Simulation summary

r²SCAN gives NiIr3 [I4/mmm] a volume of the conventional unit cell (8 atoms) of 107.0 Å³.

MACE-MPA-0 (machine-learned potential) gives Ga4InAs5 [I-4] a unit-cell volume of 497.1 Å³, a number of formula units Z of 2 and a volume per atom of 24.85 Å³.

r²SCAN predicts that Al2Re2ThB [P4/mmm] has a cell volume (Z = 1) of 101.2 Å³ and a volume per atom of 16.87 Å³.

r2SCAN+rVV10 predicts that Ti4TaCu3 [P4/mmm] has a unit cell volume of 119.3 Å³, a number of formula units Z of 1 and a volume per atom of 14.92 Å³.

PBE+D3 predicts that Ba2BiAs2 [Immm] has a unit cell volume of 308.2 Å³, a number of formula units Z of 2 and a volume per atom of 30.82 Å³.

MACE-MPA-0 (machine-learned potential) predicts that VTi5O10 [Amm2] has a unit cell volume of 381.0 Å³ and a number of formula units Z of 2.

PBEsol predicts that InNi3Sc4 [C2/m] has a conventional cell volume of 269.4 Å³, a number of atoms in the cell of 16 and a volume per atom of 16.84 Å³.

r²SCAN gives CuGeF4 [C2/c] a unit cell volume (24 atoms) of 324.7 Å³.

PET-MAD-S 1.6 (machine-learned potential) predicts that WO3 [P-421m] has a volume of the conventional unit cell (Z = 4) of 222.7 Å³.

LDA gives CdSiAs2 [P3m1] a cell volume (Z = 1) of 94.06 Å³.

PBEsol gives Y2MnAl3 [R-3m] a cell volume V (hexagonal axes, Z = 3) of 344.9 Å³ and a volume per atom of 19.16 Å³.

r²SCAN predicts that hcp Re has a unit cell volume of 29.41 Å³, a number of atoms in the cell of 2 and a volume per atom of 14.70 Å³.

revPBE gives V4O7 [P-1] a conventional cell volume (Z = 2) of 228.6 Å³.

r²SCAN gives LiZnB3C3 [C2/m] a conventional cell volume (32 atoms) of 282.6 Å³.

HSE06 gives PdBaGe3 [Fmm2] a cell volume of 433.1 Å³ and a number of atoms in the cell of 20.

MACE-MPA-0 (machine-learned potential) predicts that Fe6NbGe6 [P6/mmm] has a unit cell volume of 177.5 Å³, a number of atoms in the cell of 13 and a volume per atom of 13.65 Å³.

r2SCAN+rVV10 predicts that GaCoTaLi [F-43m] has a unit-cell volume (Z = 4) of 200.6 Å³.

PBE predicts that Mn7NaO7F [P3m1] (remark: not the ground state) has a volume of the unit cell (16 atoms) of 225.7 Å³.

PET-OMat-S+D3(BJ) (machine-learned potential) gives ordered Mg0.5Hg0.25Cd0.25Se [P31m] a volume of the unit cell of 658.8 Å³ and a number of atoms in the cell of 24.

PET-OMat-S (machine-learned potential) predicts that PtReS2Te2 [Imm2] has a cell volume of 585.3 Å³, a number of atoms in the cell of 24 and a volume per atom of 24.39 Å³.

PBE predicts that SnSrO3 [Imma] has a conventional cell volume of 273.8 Å³ and a number of formula units Z of 4.

PBEsol gives eta-InCu2 [P63/mmc] a unit cell volume of 88.04 Å³, a number of atoms in the cell of 6 and a volume per atom of 14.67 Å³.

LDA gives GaInZn2Ag2 [Pm] a cell volume of 99.27 Å³ and a number of formula units Z of 1.

r2SCAN+rVV10 predicts that TlKCl4 [I41/a] has a unit cell volume of 707.0 Å³ and a number of atoms in the cell of 24.

SevenNet-l3i5 (machine-learned potential) predicts that Cu2SnSiS4 [I-42m] has a unit-cell volume (16 atoms) of 323.0 Å³.

r²SCAN predicts that AlAsO4 [I-4] has a unit-cell volume (12 atoms) of 195.6 Å³.

r²SCAN gives MnBaP2S8 [P-3] a unit cell volume of 259.5 Å³ and a number of formula units Z of 1.

r2SCAN+rVV10 gives FeTeO3F [P21/c] a unit cell volume (Z = 4) of 314.4 Å³.

SevenNet-0 (machine-learned potential) gives HfTiCP [P4/mmm] a conventional cell volume of 58.51 Å³ and a number of atoms in the cell of 4.

r2SCAN+rVV10 gives Au [P-3] a unit-cell volume of 962.5 Å³ and a number of atoms in the cell of 55.

MACE-MPA-0 (machine-learned potential) predicts that ordered Ba0.5Sr0.5MnSnSb [Amm2] has a volume of the unit cell (16 atoms) of 451.3 Å³.

PBE+U predicts that Ni3CrLi4O8 [R-3m] has a cell volume (hexagonal axes) of 423.4 Å³ and a number of formula units Z of 3.